Calculated properties

We ran DFT (r2SCAN) on Y3Ni7B2 (No. 166) and found that its interband ε2 at 0.5 eV is 65, its interband ε2 at 0.75 eV is 36, its interband ε2 at 1 eV is 44, its interband ε2 at 1.25 eV is 31, its interband ε2 at 1.5 eV is 24 and its interband ε2 at 2 eV is 19.

We ran DFT (r2SCAN) on Y2Ir4GeSi3 (No. 115) and found that its interband ε2 at 3 eV is 12 and its interband ε2 at 5 eV is 8.8.

We ran DFT (r2SCAN) on Zr3Co2PtAl3 (No. 189) and found that its interband ε2 at 3 eV is 15 and its interband ε2 at 5 eV is 9.9.

When NbRhZn2 (No. 59) is calculated with DFT (r2SCAN), the interband ε2 at 3 eV is 15 and the interband ε2 at 5 eV is 12.

We ran DFT (r2SCAN) on V3Mo2Rh (No. 123) and found that its interband ε2 at 3 eV is 24 and its interband ε2 at 5 eV is 14.

When SrCaAu (No. 107) is calculated with DFT (r2SCAN), the interband ε2 at 3 eV is 3.2 and the interband ε2 at 5 eV is 3.9.

We ran DFT (r2SCAN) on Ba2Ag4Sn3Sb (P-4m2) and found that its interband ε2 at 3 eV is 11 and its interband ε2 at 5 eV is 6.3.

When ordered Sc1.5In0.5N (No. 194) is calculated with DFT (r2SCAN), the interband ε2 at 0.5 eV is 19, the interband ε2 at 0.75 eV is 11, the interband ε2 at 1 eV is 17, the interband ε2 at 1.25 eV is 14, the interband ε2 at 1.5 eV is 14 and the interband ε2 at 2 eV is 14.

We ran DFT (r2SCAN) on Ti2NbMo2 (No. 166) and found that its interband ε2 at 0.5 eV is 130, its interband ε2 at 0.75 eV is 81, its interband ε2 at 1 eV is 48, its interband ε2 at 1.25 eV is 35, its interband ε2 at 1.5 eV is 35 and its interband ε2 at 2 eV is 24.

When Ca2TiRh4As3 (No. 115) is calculated with DFT (r2SCAN), the interband ε2 at 0.5 eV is 56, the interband ε2 at 0.75 eV is 27, the interband ε2 at 1 eV is 19, the interband ε2 at 1.25 eV is 24, the interband ε2 at 1.5 eV is 14 and the interband ε2 at 2 eV is 18.

When Sr3In2Sn (No. 65) is calculated with DFT (r2SCAN), the interband ε2 at 0.5 eV is 47, the interband ε2 at 0.75 eV is 67, the interband ε2 at 1 eV is 41, the interband ε2 at 1.25 eV is 24, the interband ε2 at 1.5 eV is 19 and the interband ε2 at 2 eV is 9.8.

We ran DFT (r2SCAN) on Ag5Sb (No. 12) and found that its interband ε2 at 0.5 eV is 29, its interband ε2 at 0.75 eV is 38, its interband ε2 at 1 eV is 48, its interband ε2 at 1.25 eV is 33, its interband ε2 at 1.5 eV is 28 and its interband ε2 at 2 eV is 19.

When TiNiP (No. 189) is calculated with DFT (r2SCAN), the interband ε2 at 0.5 eV is 29, the interband ε2 at 0.75 eV is 30, the interband ε2 at 1 eV is 28, the interband ε2 at 1.25 eV is 26, the interband ε2 at 1.5 eV is 21 and the interband ε2 at 2 eV is 17.

When LaScPd2Zn2 (No. 164) is calculated with DFT (r2SCAN), the interband ε2 at 0.5 eV is 77, the interband ε2 at 0.75 eV is 61, the interband ε2 at 1 eV is 38, the interband ε2 at 1.25 eV is 26, the interband ε2 at 1.5 eV is 18 and the interband ε2 at 2 eV is 9.9.

When Th2RhB10 (No. 55) is calculated with DFT (r2SCAN), the interband ε2 at 0.5 eV is 47, the interband ε2 at 0.75 eV is 26, the interband ε2 at 1 eV is 21, the interband ε2 at 1.25 eV is 20, the interband ε2 at 1.5 eV is 17 and the interband ε2 at 2 eV is 11.

When Mg5Ir2 (P63/mmc) is calculated with DFT (r2SCAN), the interband ε2 at 0.5 eV is 46, the interband ε2 at 0.75 eV is 41, the interband ε2 at 1 eV is 34, the interband ε2 at 1.25 eV is 37, the interband ε2 at 1.5 eV is 27 and the interband ε2 at 2 eV is 16.